Computed values

Compound; Space group; Method; Bulk modulus [GPa]
trigonal SnIn2Rh2; P-3m1; DFT (r2SCAN); 135